Simulation summary

Task: estimate the PET-OMat-S (machine-learned potential) result for monoclinic ScInY₂N₄ [C2/m, no. 12].
Answer: cell volume V 216.0 Å³, number of formula units Z 2 and volume per atom 13.50 Å³

Q: What does r2SCAN give for monoclinic Na₂YMnSe₄ [P2/m, no. 10]?
A: The unit-cell volume (8 atoms) is 189.3 Å³.

Q: What does r2SCAN give for tetragonal K₂PbHgF₆ [P4mm, no. 99]?
A: The unit cell volume (Z = 1) is 199.4 Å³ and the volume per atom is 19.94 Å³.

Q: What does r²SCAN+rVV10 give for rhombohedral InGeBr₃ [R3c, no. 161]?
A: The unit cell volume (hexagonal axes, Z = 6) is 996.3 Å³ and the volume per atom is 33.21 Å³.